{"formula": "F-43m GaAs(110)/F-43m CuBr(110) heterojunction", "xc": "HSE06 hybrid DFT", "remark": "not checked against measurements", "barrier height for holes going from GaAs to CuBr [eV]": 0.45, "barrier height for electrons going from CuBr to GaAs [eV]": -0.40, "observed": "the interface of GaAs with CuBr: valence band offset = 0.85 eV (in size, photoemission), conduction band offset = 0.74 eV (CuBr's edge is the higher, photoemission)"}
{"formula": "F-43m ZnS(110)/R-3m Sb2Te2Se(0001) heterojunction", "xc": "r2SCAN+rVV10 with HSE06 band edges", "barrier height for holes going from ZnS to Sb2Te2Se [eV]": -1.81, "barrier height for electrons going from Sb2Te2Se to ZnS [eV]": 1.39}
{"formula": "R-3c Al2O3(01-12)/R-3c ScBO3(10-11) heterojunction", "xc": "r2SCAN+rVV10 with HSE06 band edges", "barrier height for holes going from Al2O3 to ScBO3 [eV]": -0.36, "barrier height for electrons going from ScBO3 to Al2O3 [eV]": 1.52}
{"formula": "R-3m NaInSe2(10-14)/Imma Zn2SnO4(100) [spinel (110)] heterojunction, lattice match 2", "xc": "r2SCAN+rVV10 with HSE06 band edges", "barrier height for holes going from NaInSe2 to Zn2SnO4 [eV]": 2.09, "barrier height for electrons going from Zn2SnO4 to NaInSe2 [eV]": 1.05}
{"formula": "Pnnm CaBr2(010)/Fm-3m K2S(111) heterojunction", "xc": "r2SCAN+rVV10 with HSE06 band edges", "barrier height for holes going from CaBr2 to K2S [eV]": -3.85, "barrier height for electrons going from K2S to CaBr2 [eV]": -1.32}
{"formula": "Fm-3m Ba2MgWO6(110)/P21/m TiS3(10-1) heterojunction", "xc": "r2SCAN+rVV10 with HSE06 band edges", "barrier height for holes going from Ba2MgWO6 to TiS3 [eV]": -2.01, "barrier height for electrons going from TiS3 to Ba2MgWO6 [eV]": 1.19}
{"formula": "Ia-3 In2O3(110)/Ia-3 Sc2O3(110) heterojunction", "xc": "r2SCAN+rVV10 with HSE06 band edges", "barrier height for holes going from In2O3 to Sc2O3 [eV]": 0.183, "barrier height for electrons going from Sc2O3 to In2O3 [eV]": -2.90}
{"formula": "Fd-3m ZnGa2O4(111)/Fm-3m K2Te(111) heterojunction", "xc": "r2SCAN+rVV10 with HSE06 band edges", "barrier height for holes going from ZnGa2O4 to K2Te [eV]": -1.31, "barrier height for electrons going from K2Te to ZnGa2O4 [eV]": 0.324}
{"formula": "P63mc CdS(10-10) on P-3m1 CaZn2P2(0001)", "xc": "r2SCAN+rVV10 with HSE06 band edges", "barrier height for holes going from CdS to CaZn2P2 [eV]": -1.16, "barrier height for electrons going from CaZn2P2 to CdS [eV]": -0.46}
{"formula": "P63/mmc BN(0001)/F-43m ZnSe(110) heterojunction", "xc": "r2SCAN+rVV10 with HSE06 band edges", "barrier height for holes going from BN to ZnSe [eV]": -0.870, "barrier height for electrons going from ZnSe to BN [eV]": 2.31}
{"formula": "Pna21 MgGeN2(010)/Cmcm Ta3N5(110) heterojunction", "xc": "r2SCAN+rVV10 with HSE06 band edges", "barrier height for holes going from MgGeN2 to Ta3N5 [eV]": -0.575, "barrier height for electrons going from Ta3N5 to MgGeN2 [eV]": 1.36}
{"formula": "P4/nmm SrTiN2(001) on Pnma SrSnO3(010)", "xc": "r2SCAN+rVV10 with HSE06 band edges", "barrier height for holes going from SrTiN2 to SrSnO3 [eV]": 1.82, "barrier height for electrons going from SrSnO3 to SrTiN2 [eV]": 0.17}
{"formula": "Fm-3m PbS(110)/P2/c InTaO4(110) heterojunction, lattice match 2", "xc": "r2SCAN+rVV10 with HSE06 band edges", "barrier height for holes going from PbS to InTaO4 [eV]": 3.15, "barrier height for electrons going from InTaO4 to PbS [eV]": -1.77}
{"formula": "Pbcn AlTaO4(010)/F-43m AlSb(110) heterojunction", "xc": "r2SCAN+rVV10 with HSE06 band edges", "barrier height for holes going from AlTaO4 to AlSb [eV]": -4.02, "barrier height for electrons going from AlSb to AlTaO4 [eV]": -0.594}
{"formula": "P63/mmc GaS(0001)/C2/m HgCdO2(100) heterojunction", "xc": "r2SCAN+rVV10 with HSE06 band edges", "barrier height for holes going from GaS to HgCdO2 [eV]": 0.24, "barrier height for electrons going from HgCdO2 to GaS [eV]": 0.67}
{"formula": "F-43m ZnTe(110)/I-42d CuAlTe2(110) heterojunction", "xc": "HSE06 hybrid DFT", "barrier height for holes going from ZnTe to CuAlTe2 [eV]": -0.23}